First-principles data

- MnRh3Al4 [P4/mmm]: PBEsol volume of the unit cell 103.4 Å³, number of formula units Z 1
- MgCN2 [R-3m]: r²SCAN volume of the unit cell (hexagonal axes) 129.6 Å³, number of formula units Z 3, volume per atom 10.80 Å³
- TiVSi2 [Immm]: MACE-MPA-0 (machine-learned potential) volume of the unit cell 109.5 Å³, number of atoms in the cell 8
- sodium hexafluorophosphate [P2_1/c]: r²SCAN volume of the unit cell 209.0 Å³, number of atoms in the cell 16, volume per atom 13.06 Å³
- Cd4Br5Cl3 [Pm]: HSE06+D3(BJ) volume of the unit cell (12 atoms) 320.7 Å³, volume per atom 26.73 Å³
- Ba3Ag4Sn2 [C2/m]: PET-OMat-S (machine-learned potential) volume of the unit cell (Z = 2) 585.2 Å³
- Ga4Se3S [P3m1]: PBE+D3(BJ) volume of the unit cell 190.0 Å³, number of formula units Z 1
- B4PAsSb2 [Pmm2]: LDA volume of the unit cell 118.0 Å³, number of formula units Z 1
- CaCN2 [R-3m]: PBEsol volume of the unit cell (hexagonal axes, Z = 3) 170.8 Å³
- Sr2CAs2ClBr [Cm]: WC volume of the unit cell 399.7 Å³, number of atoms in the cell 14, volume per atom 28.55 Å³
- Mg3ScGaO6 [R3m]: r²SCAN volume of the unit cell (hexagonal axes) 378.6 Å³, number of atoms in the cell 33
- BaIrBr6 [R-3m]: HSE06 volume of the unit cell (hexagonal axes, 24 atoms) 748.0 Å³
- eta-AuSn4 [Ccce]: PBE volume of the unit cell 522.9 Å³, number of formula units Z 4
- Ta2CrCo3 [R-3m]: r²SCAN (remark: doubtful: the cells may be in different spin or electronic states, so their differences needn't come from the stated change) volume of the unit cell (hexagonal axes, 18 atoms) 227.4 Å³, volume per atom 12.63 Å³
- alpha-TiCl3 [R-3]: r2SCAN+rVV10 volume of the unit cell (hexagonal axes) 538.1 Å³, number of atoms in the cell 24, volume per atom 22.42 Å³
- spinel mercury chromium selenide: r2SCAN+D3 (remark: D3 may have made this false) volume of the unit cell 1245 Å³, number of formula units Z 8, volume per atom 22.24 Å³
- MgSiO3 [Cm]: PBE volume of the unit cell 214.5 Å³, number of atoms in the cell 20
- Sc2BC2 [I4/mmm]: r2SCAN+rVV10 volume of the unit cell 117.7 Å³, number of formula units Z 2, volume per atom 11.77 Å³
- Ba2CeO4 [Pbam]: r²SCAN volume of the unit cell (14 atoms) 259.7 Å³
- Zr2GeSiO8 [P3]: SevenNet-l3i5 (machine-learned potential) volume of the unit cell (12 atoms) 297.2 Å³
- ZnSn3 [I4/mmm]: PBEsol volume of the unit cell 190.7 Å³, number of atoms in the cell 8, volume per atom 23.84 Å³
- Ni3Sn [I4/mmm]: AM05 volume of the unit cell (8 atoms) 99.12 Å³, volume per atom 12.39 Å³
- NaSrScF6 [P312]: r²SCAN volume of the unit cell 139.1 Å³, number of atoms in the cell 9, volume per atom 15.46 Å³
- Ca3TeSe2 [Pmmn]: r2SCAN+rVV10 volume of the unit cell 333.8 Å³, number of atoms in the cell 12